Computed values

MgNi$_2$Bi (Fm$\bar{3}$m) | DFT-r2SCAN | magnetic moment 0.00 μB per formula unit
LuMn$_2$O$_6$ (P$\bar{3}$1m) | optB88-vdW (remark: another spin order may be lower) | magnetic moment 5.00 μB/formula unit
LuHfBO$_5$ (C2/c) | DFT-PBE | magnetic moment 0.00 μB per formula unit
ScSbS3 (P21/m) | HSE06+D3 | net magnetic moment 0.00 μB per formula unit
CsTa3Te2S4 (Amm2) | DFT-r2SCAN | magnetic moment 0.00 μB per formula unit
MgZrCo$_4$ (F$\bar{4}$3m) | rVV10 | net moment per formula unit 3.35 μB
Ra$_3$SiO (Pnma) | r2SCAN+rVV10 | total spin moment 0.00 μB per formula unit
Ca$_2$Pt$_2$Al (Immm) | DFT-r2SCAN | total magnetic moment 0.00 μB per formula unit
Pb$_2$CoTeO$_6$ (P2$_1$/c) | r2SCAN+U | total magnetic moment per formula unit 0.00 μB
InAlO$_3$ (Pna2$_1$) | DFT-r2SCAN | magnetic moment 0.00 μB per formula unit
LaAsO$_4$ (I4$_1$/amd) | DFT-HSE06 | magnetic moment 0.00 μB/formula unit
SrNi4ZnSi3 (Cmcm) | DFT-r2SCAN | magnetic moment 0.00 μB/formula unit
Li$_4$SbS$_2$Br$_3$ (C2/m) | r2SCAN+D4 | total spin moment per formula unit 0.00 μB
MgTeCl$_6$ (R$\bar{3}$) | r2SCAN+rVV10 | total spin moment 0.00 μB per formula unit
Ti₂AuN MAX phase | DFT-r2SCAN | net moment per formula unit 0.00 μB
Ba$_2$NiWO$_6$ (Fm$\bar{3}$m) | LDA+U (remark: other calculations of this phase find no net moment) | net magnetic moment 2.0 μB/formula unit